Q: What does PBEsol+DMFT give for InNiSb (F-43m)?
A: The electronic specific heat coefficient is 3.009 mJ/(mol K²).

Task: estimate the PBEsol+DMFT result for V4InC2As (P-6m2).
Answer: electronic specific heat coefficient 14.896 mJ/(mol K²)

Q: What does PBEsol+DMFT give for Ta2NbW2V4 (C2/m)?
A: The electronic specific heat coefficient is 34.920 mJ/(mol K²).

Q: What does PBEsol+DMFT give for NiZnGa (P4_2/mmc)?
A: The electronic specific heat coefficient is 2.652 mJ/(mol K²).

Q: What does PBEsol+DMFT give for Ti6IrPt (Pm-3)?
A: The electronic specific heat coefficient is 35.400 mJ/(mol K²).

Q: What does PBEsol+DMFT give for Rh21NiPt2 (Immm)?
A: The electronic specific heat coefficient is 104.21 mJ/(mol K²).

Task: estimate the PBEsol+DMFT result for Fe3AuN (Pm-3m).
Answer: electronic specific heat coefficient 154.80 mJ/(mol K²)

Q: What does PBEsol+DMFT give for HfNi6Ge6 (P6/mmm)?
A: The electronic specific heat coefficient is 22.48 mJ/(mol K²).

Q: What does PBEsol+DMFT give for SrNiPb3 (I4mm)?
A: The electronic specific heat coefficient is 4.770 mJ/(mol K²).

Task: estimate the PBEsol+DMFT result for Y3Co2 (P-3m1).
Answer: electronic specific heat coefficient 8.725 mJ/(mol K²)

Task: estimate the PBEsol+DMFT result for RuCu4Ag4 (I4/mmm).
Answer: electronic specific heat coefficient 28.233 mJ/(mol K²)

Task: estimate the PBEsol+DMFT result for NiIn2 (Fm-3m) (+2% biaxial strain in the (001) plane).
Answer: electronic specific heat coefficient 3.657 mJ/(mol K²)

Task: estimate the PBEsol+DMFT result for Ti5MoAl2C4 (P-3m1).
Answer: electronic specific heat coefficient 10.04 mJ/(mol K²)

Task: estimate the PBEsol+DMFT result for CsCl-type RhIn (Pm-3m) (-0.5% biaxial strain in the (110) plane).
Answer: electronic specific heat coefficient 4.218 mJ/(mol K²)

Task: estimate the PBEsol+DMFT result for Ta2FeCoCu4 (Cmmm).
Answer: electronic specific heat coefficient 9.880 mJ/(mol K²)

Q: What does PBEsol+DMFT give for CaRuSi2 (P4/mmm)?
A: The electronic specific heat coefficient is 8.100 mJ/(mol K²).